Computed values

tetragonal LaY2Co2B2O3 in I4/mmm, No. 139 | PBEsol+DMFT | electronic heat capacity coefficient γ: 7.74 mJ/(mol K²)
rhombohedral La6RuRh in R-3, No. 148 | DFT (r2SCAN) | energy above hull: 70 meV/atom | cohesive energy: 4.73 eV/atom | states at Fermi level: 0.94 per eV per atom | unenhanced Sommerfeld coefficient: 17.68 mJ/(mol K²) | density: 6.15 g/cm³